First-principles data

Compound  Symmetry  Functional  Energy above hull (E_hull) [meV/atom]  Cohesive energy E_c [eV/atom]  Electronic density of states at the Fermi level N(E_F) [per eV per atom]  Unrenormalised electronic heat capacity coefficient [mJ/(mol K²)]  D_calc [g/cc]  SOC-corrected formation energy [eV/atom]
V3Rh3Pt2  Immm  r²SCAN  84  5.68  0.65  12.32  12.74  -0.464
TiIr8  I4/mmm  r²SCAN  70  7.15  1.03  21.78  20.51  -0.300
Ba5RhBi2  Pbam  r2SCAN+rVV10  0.0  3.62  0.20  3.84  6.33  -0.855
Ca2MgPt3Si4  P-4m2  r²SCAN  41  5.02  0.39  9.2  7.43  -0.859